Computed values

DD-RSH-CAM with spin-orbit coupling gives Ba₂O₃Sr [Immm] an offset of the lowest direct gap above the band gap calculated with DD-RSH-CAM of 0.00 eV. DD-RSH-CAM with spin-orbit coupling predicts that fluorite CdF₂ has an offset of the lowest direct gap above the band gap calculated with DD-RSH-CAM of 0.63 eV. DD-RSH-CAM with spin-orbit coupling predicts that Al₃GaN₄ [Cmcm] has an offset of the lowest direct gap above the band gap calculated with DD-RSH-CAM of 0.02 eV. DD-RSH-CAM with spin-orbit coupling gives Ge₂SiSn [I4̄2d] an offset of the lowest direct gap above the band gap calculated with DD-RSH-CAM of 0.08 eV. DD-RSH-CAM with spin-orbit coupling predicts that GeK₃Te₃ [C2/c] has an offset of the lowest direct gap above the band gap calculated with DD-RSH-CAM of 0.04 eV. DD-RSH-CAM with spin-orbit coupling predicts that AgGeP₃Si [Cc] has an offset of the lowest direct gap above the band gap calculated with DD-RSH-CAM of 0.30 eV.